First-principles data

Task: estimate the r²SCAN + SOC result for rucklidgeite (PbBi2Te4) (remark: The undoped crystal's own electrons and holes change the coefficient by 10 μV/K or more up to 10¹⁹ per cm³ at 300 K, up to 10²⁰ at 600 K and up to 10²⁰ at 900 K, and the second set's often at heavier doping and lower temperature too. Those values hang on the gap, and on giving electrons and holes the same relaxation time. r2SCAN usually makes a gap too narrow. HSE06 gives these bands a gap of 0.11 eV).
Answer: undoped a-axis Seebeck coefficient at 600 K 26 uV/K, undoped a-axis Seebeck coefficient at 900 K 20 uV/K, intrinsic c-axis thermopower at room temperature 320 uV/K, intrinsic c-axis thermopower at 600 K 290 uV/K and intrinsic c-axis thermopower at 900 K 227 uV/K

Q: What does DFT-r2SCAN give for the 121Sb Mössbauer spectrum of Eu2 Fe1 O7 Sb1 in Imma, #74?
A: The Sb isomer shift δ (vs. InSb) is 7.84 mm/s, the nuclear quadrupole coupling constant of antimony is -5.41 mm/s, the electric field gradient (EFG) V_zz at antimony nuclei is 12.3 ×10²¹ V/m² and the Sb-site field-gradient asymmetry parameter is 0.35.

Q: What does DFT-r2SCAN give for Au4 Y1 Zr1 in P4/mmm, #123 (remark: metallic, and in good metals electrons carry most of the heat)?
A: The bulk modulus divided by modulus of rigidity is 2.78, the speed of sound (longitudinal) is 3.81 km s⁻¹, the shear sound velocity is 1.88 km s⁻¹, the mean sound velocity v_m is 2.11 km s⁻¹, the Debye temperature is 233 K and the glass limit of κ_lat is 0.58 W/(m·K).

Q: What does DFT-r2SCAN give for ScPdIn5 in P4/mmm?
A: The cell parameter a is 4.644 Å and the unit cell dimension c is 7.240 Å.

Task: estimate the DFT-r2SCAN result for a (0001)-oriented Au2 Ga2 Sc1 Zr1 surface in P-6m2, #187 (outermost layer Au, subsurface Ga).
Answer: electron work function 4.92 eV

Task: estimate the r²SCAN+D3(BJ) result for a sheet of Ag2TeI6 in P-31m (1 layer).
Answer: cleaving energy 0.21 J/m²

Task: estimate the DFT-r2SCAN result for MnZn5 in Cmmm (remark: without LO-TO splitting).
Answer: maximum zone-center phonon frequency (no LO-TO splitting) 224 cm⁻¹

Task: estimate the r²SCAN+rVV10 with HSE06 band edges result for an orthorhombic RuB2 (001)/tetragonal TeO2 (101) Schottky contact (remark: this method failed a lab check: a barrier's change between two metals on one substrate).
Answer: φ_Bn 2.04 eV and φ_Bp 2.09 eV

Q: What does r²SCAN with HSE06 band edges give for N_O in majindeite (Mg2Mo3O8) (2a site, fractional coordinates 0, 0, 0.05, growth limit where the defect forms most readily)?
A: The E_f(q = -1, E_F = E_VBM) is 2.78 eV.

Task: estimate the DFT-r2SCAN result for Cu2 Pd6 Zn1 in C2/m, #12.
Answer: electric field gradient (EFG) V_zz at copper nuclei -0.68 ×10²¹ V/m², Cu-site field-gradient asymmetry parameter 0.29, size of the Cu NMR quadrupolar coupling C_Q 3.59 MHz, highest ν_NQR(Cu) 1.82 MHz, electric field gradient (EFG) V_zz at zinc nuclei -1.96 ×10²¹ V/m² and Zn-site field-gradient asymmetry parameter 0.59

Q: What does r²SCAN+rVV10 with HSE06 band edges give for interstitial H in W2MoSe2S4 in P-6m2 (in the growth that favours it most)?
A: The E_f(q = +1, E_F = E_VBM) is 0.72 eV, the E_f(q = 0, E_F = E_VBM) is 2.13 eV and the E_f(q = -1, E_F = E_VBM) is 3.63 eV.

Q: What does DD-r²SCANH with spin-orbit coupling give for Hf1 O4 Zn2 in P4_122, #91?
A: The DD-r²SCANH direct–fundamental gap difference E_g,dir − E_g is 0.00 eV.

Task: estimate the r²SCAN+rVV10 with HSE06 band edges result for WSe2 on Mo0.25W0.75Se2.
Answer: conduction band offset E_c(WSe2) − E_c(Mo0.25W0.75Se2) 0.069 eV

Q: What does DFT-r2SCAN give for calcium fluoride (CaF2) in P4_2/mnm, #136?
A: The average net Bader charge per Ca atom is 1.69 e and the average net Bader charge per F atom is -0.84 e.

Task: estimate the DFT-r2SCAN result for a (100)-oriented Au1 Pd2 Zr2 surface in Cmcm, #63 (outermost layer Pd, subsurface Zr).
Answer: outward relaxation of surface Pd atoms relative to the slab center 0.05 Å

Q: What does DFT-HSE06 give for Si_Ge^× (next to 1 Si and 3 Sn) in Ge4 Si9 Sn1 in R3m, #160 (42 atoms per supercell, pure elements as reference) (remark: doubtful: it includes the strain energy of another functional's geometry)?
A: The E_form is 0.00 eV.